Calculated properties

- Al2CuInO4 (space group P-6m2), on the lattice of InCuGa2O4: LAK (remark: doubtful: the gap is so narrow that the bands may be crossed or inverted) calculated direct gap Eg,dir 0.056 eV
- Na5Cu3HAs4O16 (space group P-1): r2SCAN+U energy above the hull (EAH) 0.0 meV/atom, volumetric mass density 4.00 g/cc